First-principles data

According to r2SCAN+rVV10, α-GaGeTe (temp. 300 K) has a lattice thermal conductivity of 14 W m-1 K-1, an isotopically pure κph of 15 W m-1 K-1, a κL at 100 nm grain size of 6.5 W m-1 K-1, a phonon thermal diffusivity Dph of 9.7 mm²/s, a CV of 1.42 MJ/(m³ K) and an anharmonic linewidth/frequency (heat-capacity-weighted, %) of 0.54.
At the r2SCAN+rVV10 level, CaAsSe3 (P21/c) shows a computed E_gap of 1.7 eV.
At the r²SCAN level, VNi2Si (P21/m) shows an average of the 11 shortest interatomic distances from the Si site of 2.490 Å.
According to r2SCAN+rVV10, C17H13N (C2/c) has a computed minimum direct energy gap of 3.38 eV.
At the HSE level, a Ti dopant on a Nb site (Ti_{Nb}) in CsNbB2O6 (Pmn21) (remark: further charges may be stable) shows a (2+/+) level relative to the valence band maximum of 0.71 eV, a (2+/+) level's depth below the conduction band minimum of 4.11 eV, a (+/−) level relative to the valence band maximum of 1.54 eV and a (+/−) level's depth below the conduction band minimum of 3.27 eV.
At the r²SCAN level, LaNdCu2O2Te2 (P4mm) shows a Cu 3d orbital occupancy per atom of 9.9, an occupied Cu 3d band center relative to the valence band maximum of -2.46 eV, an O 2p orbital occupancy per atom of 4.8, an occupied O 2p band center relative to the valence band maximum of -4.15 eV, a Te 5s orbital occupancy per atom of 1.7 and an occupied Te 5s band center relative to the valence band maximum of -11.82 eV.
According to r²SCAN, MgAu8Al2 (C2/m) has an elastic stiffness constant C46 of 6.9 GPa.
At the r2SCAN+rVV10 level, ZrNi3(10-10) (P63/mmc) deposited on GeS(100) (Pnma) (remark: this method failed a lab check: work of separation) shows a separation work of 2.20 J/m^2.
At the r2SCAN+rVV10 level, SnSe2(0001) (P-3m1) deposited on Ge2Sb2Te5(0001) (P-3m1) shows a separation work of 0.26 J/m^2, a shortest interfacial contact distance of 3.62 Å and an interface dipole of 0.48 eV.
At the rMS-RPBEl level, LuAgOSe (P4/nmm) shows a computed smallest direct gap of 1.108 eV.
At the r²SCAN level, ZrTi2O6 (P1) shows a G of 67.8 GPa, a Young's modulus of 180 GPa, a Poisson ratio of 0.33, a D_calc of 4.79 g/cm³, a bulk modulus (K) of 161 GPa and a universal anisotropy index A^U of 1.2. As measured, ZrTi2O6 (srilankite, Pbcn) has a density of 4.77 g/cm³.
At the r²SCAN level, MnGaB (Cmmm) shows a DOS within ~0.2 eV of EF of 0.365 states/eV per atom.